First-principles data

When a (10-10)-oriented La5 O15 Ti4 surface (space group P-3c1, trigonal) (a half-occupied layer of O termination above La2TiO2) is calculated with r2SCAN, the E_vac − EF is 2.39 eV.

When the (010) surface of VHf3NbC5 (space group Imm2) (9.0 Å film) is calculated with r2SCAN+SOC, the E_vac − EF is 3.78 eV.

When a (101)-oriented Lu1 Pb2 surface (space group I4/mmm, tetragonal) (thickness t = 14.5 Å) is calculated with r2SCAN, the E_vac − EF is 3.91 eV.

When a (010)-oriented B2 C2 Sc1 surface (space group Pbam, orthorhombic) (Sc termination above C) is calculated with r2SCAN, the E_vac − EF is 2.64 eV.

We ran r2SCAN on a (10-11)-oriented Al6 Cu3 Y2 Zn8 surface (space group R-3m, rhombohedral) and found that its E_vac − EF is 4.19 eV.

When a (130)-oriented Si1 Zr3 surface (space group P42/n, tetragonal) is calculated with r2SCAN+rVV10, the E_vac − EF is 3.65 eV.

We ran r2SCAN on a (100)-oriented Au2 In1 Zr2 surface (space group P4/mbm, tetragonal) (Au termination above Zr) and found that its E_vac − EF is 4.37 eV.

We ran r2SCAN on a (11-20)-oriented Co2 Ru5 surface (space group R-3m, rhombohedral) (thickness t = 6.6 Å) and found that its E_vac − EF is 4.45 eV.

We ran r2SCAN on a (001)-oriented parkerite-type Rh3Bi2Se2 surface (2 Se termination above RhBi) and found that its E_vac − EF is 4.42 eV.

We ran r2SCAN on a (0001)-oriented Hf1 Mg6 N2 surface (space group P-3m1, trigonal) and found that its E_vac − EF is 3.93 eV.

When a (11-20)-oriented Au1 Bi2 Pt1 surface (space group R-3m, rhombohedral) (thickness t = 6.0 Å) is calculated with PBEsol, the E_vac − EF is 4.57 eV.

We ran r2SCAN on a (100)-oriented Bi2 K1 Sr1 surface (space group C2/m, monoclinic) and found that its E_vac − EF is 2.23 eV.

When a (101)-oriented Ca1 Ir2 Si2 surface (space group I4/mmm, tetragonal) (Si termination above Ir) is calculated with r2SCAN, the E_vac − EF is 4.70 eV.

When a (100)-oriented Au1 Ge1 P1 surface (space group C2, monoclinic) (P termination above Ge) is calculated with r2SCAN, the E_vac − EF is 5.06 eV.

When the (40-1) surface of Y6CN2 (space group C2/m) is calculated with r2SCAN, the E_vac − EF is 3.06 eV.

When the (211) surface of Ba4Si23 (space group Pm-3n) (ending in half a plane of Si over Si and Ba2Si3) is calculated with r2SCAN, the E_vac − EF is 3.00 eV.

We ran r2SCAN on a (001)-oriented P3 Tc2 surface (space group C2/m, monoclinic) (TcP termination above P) and found that its E_vac − EF is 4.83 eV.

We ran r2SCAN+rVV10 on a (10-10)-oriented Hf2 Mn3 Ta1 surface (space group P63/mmc, hexagonal) and found that its E_vac − EF is 3.93 eV.

We ran BEEF-vdW on a (100)-oriented Au2 N1 Sr4 surface (space group I4/mmm, tetragonal) (thickness t = 12.6 Å) and found that its E_vac − EF is 2.77 eV.

When a (001)-oriented Ir1 Mg6 surface (space group Cmcm, orthorhombic) (a half-occupied layer of Mg termination above Mg) is calculated with r2SCAN, the E_vac − EF is 3.23 eV.

We ran r2SCAN on a (201)-oriented B4 Ca1 Mn1 surface (space group P4/mmm, tetragonal) and found that its E_vac − EF is 3.32 eV.

We ran r2SCAN on a (131)-oriented Si2 Th1 Y1 surface (space group Cmcm, orthorhombic) and found that its E_vac − EF is 3.53 eV.

We ran r2SCAN+rVV10 on a (10-11)-oriented Ba1 Ge2 In2 surface (space group P-3m1, trigonal) and found that its E_vac − EF is 3.38 eV.

When a (110)-oriented film of C3 Hf3 N2 Nb2 (≈9-Å-thick layer with the outermost C substituted by B, indices in the ordered crystal's lattice basis) is calculated with r2SCAN (remark: doubtful), the E_vac − EF is 3.80 eV.

We ran r2SCAN+rVV10 on a (001)-oriented Ge1 Hf1 Te1 surface (space group P4/nmm, tetragonal) and found that its E_vac − EF is 4.83 eV.

When a (31-42)-oriented Cl12 Co1 Sc7 surface (space group R-3, rhombohedral) (Sc termination above CoSc5Cl12) is calculated with r2SCAN, the E_vac − EF is 3.33 eV.

When a (20-1)-oriented Ag1 Co1 Te4 surface (space group C2/m, monoclinic) (Te termination above Ag) is calculated with r2SCAN+rVV10, the E_vac − EF is 4.83 eV.

We ran r2SCAN on the (110) surface of Cu4CdZnSn2S8 (space group P-42m) (ending in Cu4S4 over CdZnSn2S4) and found that its E_vac − EF is 5.70 eV.

When a (101)-oriented Ag2 Au1 Mg2 Sc2 Zn1 surface (space group P-4m2, tetragonal) (2 Ag termination above 2 Mg) is calculated with r2SCAN, the E_vac − EF is 3.53 eV.

When a (001)-oriented Ge3 In1 Sr2 Zn4 surface (space group P-4m2, tetragonal) (a half-occupied layer of Zn termination above Sr) is calculated with r2SCAN, the E_vac − EF is 3.62 eV.

We ran r2SCAN on a (110)-oriented Ge1 Ta2 surface (space group I4/mcm, tetragonal) (a half-occupied layer of Ge termination above Ta) and found that its E_vac − EF is 5.09 eV.

When a (101)-oriented Ag1 Pd2 surface (space group I4/mmm, tetragonal) (Pd termination above Ag) is calculated with r2SCAN, the E_vac − EF is 4.75 eV.